Computed values

We ran r2SCAN+rVV10 on K2Ni3As3 (potassium nickel arsenide) (P-6m2, no. 187) and found that its highest plasma frequency is 4.94 eV and its ratio of the highest to the middle plasma frequency is 5.5.